DFT results

Compound	Symmetry	Functional	Energy above hull (E_hull) [meV per atom]	Energy of cohesion [eV per atom]	Theoretical density [g/cm^3]	ΔHf (incl. SOC) [eV per atom]
RbHfSe3	C2/m	r2SCAN+rVV10	65	4.49	5.60	-1.364